First-principles data

compound & symmetry & method & result \\
\hline
Ag3Ni2In & P-6m2 & r2SCAN & conventional cell volume 94.70 Å³; number of formula units Z 1 \\
calcium zirconium selenide (CaZrSe$_3$) & Pnma & r2SCAN & conventional cell volume 505.8 Å³; number of atoms in the cell 20 \\
Nb$_4$Al$_2$CN & P$\bar{3}$m1 & r2SCAN & conventional cell volume (Z = 1) 113.9 Å³ \\
ScRh2Ni & P4/mmm & r2SCAN+rVV10 & conventional cell volume (4 atoms) 55.48 Å³ \\
Hf$_2$SnSe$_6$ & R$\bar{3}$ & HSE06+D3 & conventional cell volume (hexagonal axes, 27 atoms) 709.9 Å³; volume per atom 26.29 Å³ \\
PdPt$_2$Si$_2$ & P4/mbm & r2SCAN & conventional cell volume 143.6 Å³; number of formula units Z 2 \\
Hg$_3$STe$_2$ & Imm2 & r2SCAN & conventional cell volume (12 atoms) 385.1 Å³ \\
VCr$_2$Rh$_9$ & P$\bar{3}$m1 & PBEsol & conventional cell volume (12 atoms) 157.6 Å³; volume per atom 13.14 Å³ \\
LaCuSn2 & Cmcm & r2SCAN & conventional cell volume (Z = 4) 391.3 Å³; volume per atom 24.46 Å³ \\
Hf$_2$TaW$_6$ & C2/m & PBEsol & conventional cell volume (18 atoms) 300.7 Å³; volume per atom 16.71 Å³ \\
SmPd₂Al₃ & P6/mmm & RPBE & conventional cell volume 111.2 Å³; number of formula units Z 1 \\
Bi$_2$ScReO$_8$ & P$\bar{1}$ & r2SCAN & conventional cell volume 362.6 Å³; number of atoms in the cell 24; volume per atom 15.11 Å³ \\